formula & space group & theory & result \\
\hline
NpEu6O12 & R-3, no. 148 & r²SCAN & mean Bader charge (Eu) 2.06 e; mean Bader charge (Np) 2.78 e; mean Bader charge (O) -1.26 e \\
MgAg2Cl5 & C2/m, no. 12 & r2SCAN+rVV10 & mean Bader charge (Ag) 0.74 e; mean Bader charge (Mg) 1.74 e; mean Bader charge (Cl) -0.65 e \\
CuFrCl6 & P-1, no. 2 & r2SCAN+rVV10 & mean Bader charge (Fr) 0.90 e; mean Bader charge (Cu) 1.00 e; mean Bader charge (Cl) -0.32 e \\
W8Cr & I4/mmm & r²SCAN & mean Bader charge (W) -0.04 e; mean Bader charge (Cr) 0.36 e \\
C8H6N2O4 & C2221, no. 20 & r2SCAN+rVV10 & mean Bader charge (C) 0.47 e; mean Bader charge (H) 0.28 e; mean Bader charge (O) -0.98 e; mean Bader charge (N) -0.78 e \\
Zn4CoHf5 & P4/mmm, no. 123 & r²SCAN & mean Bader charge (Hf) 1.13 e; mean Bader charge (Co) -1.32 e; mean Bader charge (Zn) -1.09 e \\
ZrPu3Li4S8 & R-3m, no. 166 & r²SCAN & mean Bader charge (Li) 0.91 e; mean Bader charge (Pu) 1.72 e; mean Bader charge (Zr) 2.11 e; mean Bader charge (S) -1.36 e \\
AgNa5F6 & C2/m, no. 12 & r²SCAN & mean Bader charge (Na) 0.89 e; mean Bader charge (Ag) 0.70 e; mean Bader charge (F) -0.86 e \\